Simulation summary

When Sr3Ga3Al2 in Cmcm is calculated with r²SCAN (remark: metallic, and in good metals electrons carry most of the heat), the bulk over shear modulus is 1.32, the longitudinal sound speed is 4.50 km/s, the transverse sound speed is 2.77 km/s, the mean sound speed is 3.05 km/s, the Debye temperature is 308 K and the minimum lattice thermal conductivity is 0.64 W/(m K).